We ran r²SCAN on LiSn(PO4)(OH) in P-1 and found that its dNN(H–O) is 1.00 Å, its dNN(P–O) is 1.52 Å, its dNN(Li–O) is 1.95 Å and its dNN(Sn–O) is 2.03 Å.
When KPb4Se5 in C2/m is calculated with G₀W₀@r2SCAN, the inelastic lifetime τ of 2 eV electrons in the G0W0 approximation is 12.3 fs, the electron IMFP at 2 eV (G0W0) is 5.7 nm, the electron IMFP at 5 eV (G0W0) is 1.07 nm, the τh at 2 eV (G₀W₀) is 1.8 fs and the G0W0 hole inelastic mean free path at 2 eV is 0.6 nm.